First-principles data

Sc6CoNi (Cmmm); PET-OMat-S (machine-learned potential); cell volume: 325.4 Å³; number of formula units Z: 2; volume per atom: 20.34 Å³
LaWMo$_{3}$N$_{5}$ (Pmmm, orthorhombic); r²SCAN; volume of the unit cell: 124.1 Å³; number of formula units Z: 1
Hg$_{2}$ZnCd$_{7}$S$_{4}$Se$_{6}$ (Cm, monoclinic); Stillinger-Weber (force field); cell volume V: 1042 Å³; number of formula units Z: 2
Ti$_{3}$V$_{2}$N$_{4}$ (C2/m, monoclinic); SOGGA; conventional cell volume: 175.6 Å³; number of atoms in the cell: 18; volume per atom: 9.754 Å³